DFT results

Task: estimate the r2SCAN result for SrNiSn3 [I4mm].
Answer: hull distance 7 meV atom⁻¹, cohesive energy 3.69 eV atom⁻¹, electronic density of states at the Fermi level N(EF) 0.34 per eV per atom, γ_band 4.05 mJ/(mol K²), mass density 6.80 g/cm3 and formation energy per atom including spin-orbit coupling -0.439 eV atom⁻¹

Q: What does r2SCAN+rVV10 give for gallium-germanium-arsenic-tellurium glass (15 at.% Ga, 9 at.% Ge, 20 at.% As and 56 at.% Te) (remark: a learned potential made the glass)?
A: The S_vib at T = 300 K is 5.39 k_B per atom and the zero-point energy (ZPE) is 22.3 meV atom⁻¹.

Q: What does r2SCAN give for Zn2OSe [I-42d]?
A: The entropy of lattice vibrations at 50 K is 12.0 J/(mol K), the entropy of lattice vibrations at 100 K is 37.6 J/(mol K), the entropy of lattice vibrations at 200 K is 83.2 J/(mol K), the entropy of lattice vibrations at 298 K is 116.8 J/(mol K), the entropy of lattice vibrations at 600 K is 182.0 J/(mol K) and the entropy of lattice vibrations at 1000 K is 232.0 J/(mol K).

Q: What does r2SCAN+U give for layered perovskite potassium tetrafluoronickelate (K2NiF4)?
A: The entropy of lattice vibrations at 50 K is 14.7 J/(mol K), the entropy of lattice vibrations at 100 K is 58.1 J/(mol K), the entropy of lattice vibrations at 200 K is 139.3 J/(mol K), the entropy of lattice vibrations at 298 K is 198.8 J/(mol K), the entropy of lattice vibrations at 600 K is 313.6 J/(mol K) and the entropy of lattice vibrations at 1000 K is 401.1 J/(mol K).

Q: What does PBEsol give for Zr3Ga [Pm-3n]?
A: The lowest optical-branch frequency at the BZ center (negative for an imaginary mode) is 118.5 cm⁻¹, the average linear CTE at 300 K is 9.243 ×10⁻⁶ K⁻¹, the average Grüneisen parameter at 300 K is 1.493, the molar heat capacity at constant pressure and 300 K is 99.92 J/(mol K) and the S(298.15 K) is 148.20 J/(mol K).

Q: What does r2SCAN give for Pd8PtCu2 [C2/m]?
A: The hull distance is 10 meV atom⁻¹, the cohesive energy is 4.26 eV atom⁻¹, the electronic density of states at the Fermi level N(EF) is 1.24 per eV per atom, the γ_band is 32.2 mJ/(mol K²), the mass density is 12.3 g/cm3 and the formation energy per atom including spin-orbit coupling is -0.051 eV atom⁻¹.

Q: What does r2SCAN give for Nb2Co2In [Cmmm]?
A: The hull distance is 81 meV atom⁻¹, the cohesive energy is 4.99 eV atom⁻¹, the electronic density of states at the Fermi level N(EF) is 0.58 per eV per atom, the γ_band is 6.80 mJ/(mol K²) and the mass density is 8.66 g/cm3.

Q: What does r2SCAN give for Y3Ir7Ga2 [R-3m]?
A: The hull distance is 0.0 meV atom⁻¹, the cohesive energy is 6.47 eV atom⁻¹, the electronic density of states at the Fermi level N(EF) is 0.58 per eV per atom, the γ_band is 16.3 mJ/(mol K²), the mass density is 13.94 g/cm3 and the formation energy per atom including spin-orbit coupling is -0.814 eV atom⁻¹.